Ag2MgGeO4 [I-4] by r²SCAN+SOC (remark: The undoped crystal's own electrons and holes change the coefficient by 10 μV/K or more up to 10¹⁸ per cm³ at 600 K and up to 10²⁰ at 900 K, and the second set's often at heavier doping and lower temperature too. Those values, of which some even have their sign reversed, hang on the gap, and on giving electrons and holes the same relaxation time. r2SCAN usually makes a gap too narrow. HSE06 gives these bands a gap of 1.93 eV) → intrinsic σ/τ at 600 K 0.0084 ×10¹⁸ per Ω m s, intrinsic σ/τ at 900 K 0.17 ×10¹⁸ per Ω m s
triclinic Ni<sub>2</sub>PtPd<sub>5</sub>Co<sub>4</sub> [P1, triclinic], P1 configuration, 25% heteroatomic pairs by PET-OMat-S (machine-learned potential) → ΔH<sub>f</sub> 0.03 eV per atom